Calculated properties

Ti4NiRh (No. 123) / DFT-r2SCAN / unit cell volume: 89.39 Å³ / number of formula units Z: 1
C49 TiSi2 / PET-OMat-S (machine-learned potential) / unit cell volume (12 atoms): 172.7 Å³
Hf3Si3N8 (No. 5) / DFT-PBEsol / unit cell volume: 322.5 Å³ / number of formula units Z: 2 / volume per atom: 11.52 Å³
NbTe4I (P-1) / r²SCAN+D4 / unit cell volume: 399.8 Å³ / number of formula units Z: 2
MgZnLa4N4 (Cmmm) / DFT-HSE06 / unit cell volume (20 atoms): 372.7 Å³
Ni2CuSn (Fm-3m) / DFT-PBEsol / unit cell volume: 205.2 Å³ / number of atoms in the cell: 16
Hf3ZrN4 (No. 123) / DFT-PBEsol / unit cell volume: 91.79 Å³ / number of formula units Z: 1
Mg3Sc3Pt2 (No. 189) / DFT (LDA) / unit cell volume: 154.8 Å³ / number of atoms in the cell: 8
Sc8Te3Se (No. 38) / DFT-PBEsol / unit cell volume: 507.5 Å³ / number of atoms in the cell: 24
InGaPAs (No. 156) / DFT-PBEsol / unit cell volume: 96.17 Å³ / number of formula units Z: 1 / volume per atom: 24.04 Å³
TaSi3CGe3 (Cm) / PET-MAD-S 1.6 (machine-learned potential) / unit cell volume: 302.0 Å³ / number of atoms in the cell: 16
CaZn2As2 (No. 164) / MACE-MPA-0 (machine-learned potential) / unit cell volume (Z = 1): 107.9 Å³ / volume per atom: 21.59 Å³
Ba2NiPtRu2Ge4 (No. 115) / PET-MAD-S 1.6 (machine-learned potential) / unit cell volume: 216.2 Å³ / number of formula units Z: 1
Cd3ZnTe2Se2 (Pm) / PET-OMAD-S+D3(BJ) (machine-learned potential) / unit cell volume: 228.1 Å³ / number of formula units Z: 1
In3AlN4 (No. 6) / GFN1-xTB (tight binding) / unit cell volume (8 atoms): 128.4 Å³
NiFe2S3 (No. 167) / DFT-r2SCAN / unit cell volume (hexagonal axes, 36 atoms): 540.4 Å³
GeS (R-3m) / r²SCAN+rVV10 / unit cell volume (hexagonal axes): 255.7 Å³ / number of formula units Z: 6
SbS2 (No. 4) / HSE06+D3(BJ) / unit cell volume: 532.7 Å³ / number of formula units Z: 8
Zr(SeO3)2 (No. 14) / DFT-r2SCAN / unit cell volume: 352.4 Å³ / number of formula units Z: 2 / volume per atom: 19.58 Å³
LaPdBi2 (No. 129) / DFT-r2SCAN / unit cell volume (8 atoms): 220.4 Å³ / volume per atom: 27.55 Å³
cubic KCdF3 / DFT-r2SCAN / unit cell volume (5 atoms): 85.10 Å³
Mg2Pb4S3Se3 (No. 8) / DFT-r2SCAN / unit cell volume: 600.0 Å³ / number of formula units Z: 2
ZnAl2Se4 (No. 111) / DFT-PBEsol / unit cell volume: 163.2 Å³ / number of atoms in the cell: 7 / volume per atom: 23.32 Å³
NaCoZnH6 (No. 156) / DFT-r2SCAN / unit cell volume: 105.0 Å³ / number of formula units Z: 1
C4Nb5Mo3 (Cm) / DFT-r2SCAN / unit cell volume (Z = 2): 323.1 Å³
InTi4NiSe8 (No. 216) / DFT-r2SCAN (remark: doubtful) / unit cell volume: 1220 Å³ / number of formula units Z: 4
ZnN3 (No. 14) / vdW-DF-cx / unit cell volume (16 atoms): 210.3 Å³
TiSiO4 (No. 4) / MACE-MPA-0 (machine-learned potential) / unit cell volume: 216.2 Å³ / number of formula units Z: 2 / volume per atom: 18.02 Å³
K2TaNbO6 (No. 160) / DFT-r2SCAN / unit cell volume (hexagonal axes, 30 atoms): 386.0 Å³
Zn2OSe (P4/nmm) / r²SCAN+rVV10 / unit cell volume: 145.4 Å³ / number of atoms in the cell: 8
NaNSiO (No. 160) / DFT-PBE / unit cell volume (hexagonal axes, Z = 3): 207.3 Å³ / volume per atom: 17.28 Å³
Al2SnS4 (No. 15) / DFT-HSE06 / unit cell volume: 645.7 Å³ / number of atoms in the cell: 28 / volume per atom: 23.06 Å³